Crystal; Symmetry; Theory; Calculated difference between the minimum direct gap and the fundamental gap with the optimally tuned hybrid functional [eV]
Cs4Re6S13; C2/c, #15; an optimally tuned hybrid (PBE-based, with a spin-orbit correction); 0.00